crystal, space group, system, functional, remark, result
calcium ferrite-type CaAl2O4, Pnma, -, HSE06, -, calculated energy gap 6.76 eV
In4SbSe3, I4/mmm, -, r²SCAN+rVV10, -, elongation of the crystal's equilibrium form 1.01; flatness of the crystal's equilibrium form 1; proportion of the equilibrium particle surface occupied by the dominant facet type 54 %; weighted surface energy of the Wulff shape 0.44 J/m^2; 5 nm particle formation energy -0.387 eV/atom; equilibrium morphology sphericity 0.93
WMoSi2C4, P3m1, uniaxial strain ε = +2% along [0001], optB88-vdW, -, "N(E) within ~0.2 eV of EF 0.433 states/eV per atom; E(ε) − E(0) 5.912 meV per atom; σ (uniaxial, tension positive) 8.057 GPa"
HgHfS2, P3m1, -, r²SCAN+rVV10, -, mean Bader effective charge QB of Hg 0.05 e; mean Bader effective charge QB of Hf 2.21 e; mean Bader effective charge QB of S -1.13 e
YCuGa, C2/m, -, r2SCAN, -, wavelength of the reflectance dip 420 nm; R at the reflectance dip 37 %
CaCu3S3, R-3, -, r2SCAN, "metallic, and in good metals electrons carry most of the heat", "bulk/shear modulus ratio 2.35; longitudinal speed of sound 5.05 km/s; shear sound velocity 2.63 km/s; Debye-averaged speed of sound 2.95 km/s; ΘD 336 K; κL,min 0.84 W m-1 K-1"
Gd2W3O12, Ia-3d, -, r2SCAN, -, atomic volume 19.8 Å3/atom
BaDy2Te4, Pnma, -, r²SCAN+rVV10, -, electric field gradient (EFG) Vzz at barium nuclei 1.17 ×10²¹ V/m²; EFG asymmetry parameter η at the Ba site 0.52; abs(CQ) for Ba 6.67 MHz; highest Ba NQR frequency 3.48 MHz
ordered ZnSe0.5Te0.5, Pmmn, -, r²SCAN+SOC, -, atomic volume 21.2 Å3/atom
C20H14Te2, C2/c, -, r²SCAN+rVV10, -, atomic volume 11.0 Å3/atom
amorphous Fe64Ni18B10Ta8, -, -, r2SCAN, a learned potential made the glass, ρ 8.87 g cm⁻³
NbS2F2, P-1, at p = 4 GPa, rev-vdW-DF2, -, atomic volume 15.4 Å3/atom
Ba2In15Sn2, R-3m, -, r2SCAN, -, Ba-5d N(EF) per eV per Ba atom 0.37; In-5s N(EF) per eV per In atom 0.11; In-5p N(EF) per eV per In atom 0.30; Sn-5s N(EF) per eV per Sn atom 0.097; Sn-5p N(EF) per eV per Sn atom 0.35
Ca7TiN6, Ibam, "V_N^{×}, N-rich regime", r2SCAN, -, formation enthalpy 2.88 eV
Ru4AuAl5, P4/mmm, -, r2SCAN, -, DOS at EF 0.54 per eV per atom
Ti4CrC2N3, R3m, -, PET-OMat-S (machine-learned potential), -, elastic modulus C44 171.0 GPa; VRH Poisson's ratio 0.226; longitudinal wave velocity of the polycrystalline aggregate 9.354 km/s; vt (polycrystal) 5.568 km/s; Debye temperature ΘD from the average sound velocity 861.5 K
SnBrCl, Pnma, holes, HSE06 + spin-orbit coupling, -, Seebeck coefficient α for a doping density of 1e+18/cm³ at 900 K 783 uV/K; Seebeck coefficient α for a doping density of 1e+19/cm³ at 900 K 584 uV/K; Seebeck coefficient α for a doping density of 1e+20/cm³ at 900 K 386 uV/K; Seebeck coefficient α for a doping density of 1e+21/cm³ at 900 K 191 uV/K
Cd3HgZn3S7, R3m, -, HSE06, -, calculated energy gap 1.67 eV
BaLa2PtO5, P4/mbm, La_Pt, r²SCAN with HSE06 band edges, further charges may be stable, "zero-phonon transition energy for hole capture by the q = 0 defect 2.78 eV; lattice relaxation energy for hole capture by the 0 charge state 1.06 eV; ⟨ħω⟩ (h⁺ capture, initial q = 0) 65 meV; lower bound on the Huang–Rhys factor S for hole capture in charge state 0 16.4; classical barrier height Eb for nonradiative h⁺ capture at q = 0 0.69 eV; PL peak position for radiative hole capture by the 0 charge state 1.72 eV"
P4/nmm HfSiS(001) on P-31m PbSb2O6(10-12), -, -, r²SCAN+rVV10 with HSE06 band edges, this method failed a lab check: a barrier's change between two metals on one substrate, n-type barrier height 0.52 eV; p-type barrier height 2.69 eV
CaYb(CN2)Br2, Cm, -, r2SCAN, -, m*_DOS (electrons) 2.6 m_0; 300 K effective density of conduction-band states NC 1e+20 per cm³; ΔE to next CB 0.20 eV; density-of-states mass md* for holes 45 m_0; effective density of states for holes at room temperature 7.6e+21 per cm³; E(VB) − E(VB−1) 0.00 eV
LaPO4, P6222, -, r2SCAN, -, "maximum thickness-shear electromechanical coupling coefficient k² 0.0 %; maximum e31,f of a clamped film 0.01 C m⁻²; maximum thin-film energy harvesting figure of merit 0 GPa"
Cs2InH5, P4/mmm, -, vdW-DF3-opt1, -, hole effective mass (harmonic mean over directions) 0.714 m_0; G_Hill 12.69 GPa; isotropic Young's modulus in the Voigt–Reuss–Hill (VRH) scheme 30.75 GPa; elastic modulus C11 35.66 GPa; elastic modulus C12 0.14 GPa
PbS2, Pnnm, -, vdW-DF2, -, lowest Γ-point phonon frequency excluding acoustic modes (imaginary reported as negative) 25.81 cm-1